First-principles data

| Formula | Symmetry | Method | Remark | Result | observed |
|---|---|---|---|---|---|
| AlGa$_{2}$PO$_{7}$ | Cm | r²SCAN | doubtful | hole effective mass (harmonic mean over directions) 2.563 m_0 | - |
| GdZnGa | P6$_{3}$/mmc | r²SCAN | - | (ρλ)_max (worst transport axis) 19.9 ×10⁻¹⁶ Ω m²; spin polarisation of the current 3 % | - |
| FeRuIr$_{4}$ | Cmc2$_{1}$ | r²SCAN | - | electronic DOS at the Fermi energy 0.86 per eV per atom | - |
| (3 1 1) V$_{2}$CrAl surface | F$\bar{4}$3m | r²SCAN | - | surface energy σ 2.39 J/m2 | - |
| Al contact to ZnO(000$\bar{1}$) | - | r2SCAN with HSE06 band edges | this method failed its lab check | Schottky barrier height for electrons -0.40 eV; Schottky barrier height for holes 2.90 eV | Al on ZnO: Schottky barrier for electrons = 0 eV (single crystal, nonpolar face, vacuum-cleaved) |
| CaAuAs | P6$_{3}$/mmc | r²SCAN | - | bulk elastic modulus 69 GPa | - |
| InGa$_{2}$N$_{3}$ | Cc | r²SCAN | without LO-TO splitting | top zone-centre optical mode 664 cm^-1 | - |
| Pnma CoB(110) on Ima2 Ba2In2O5(100) | - | r2SCAN+rVV10 | - | smallest cross-interface atomic separation 1.34 Å; potential step due to the interface dipole 1.77 eV | - |
| La2CF2 | P-3m1 | r²SCAN | - | energy separation between the two highest valence bands 0.03 eV | - |
| ilmenite-type NiMnO$_{3}$ | - | r2SCAN+U | - | bulk-to-shear modulus ratio 1.90; P-wave velocity V$_{P}$ 7.87 km s⁻¹; sound velocity v$_{T}$ (shear mode) 4.38 km s⁻¹; mean sound velocity v$_{m}$ 4.87 km s⁻¹; Debye temperature 686 K; theoretical minimum κ$_{L}$ 2.1 W/mK | - |
| Li2ZnSnF6 | R3 | r²SCAN | - | E$_{f}$ -2.69 eV per atom | - |
| Mg$_{2}$(SeO$_{3}$)F$_{2}$ | Pnma | r²SCAN | - | root-mean-square displacement of Mg along one axis at 298 K 0.078 Å; root-mean-square displacement of Se along one axis at 298 K 0.070 Å; root-mean-square displacement of O along one axis at 298 K 0.088 Å; root-mean-square displacement of F along one axis at 298 K 0.090 Å | - |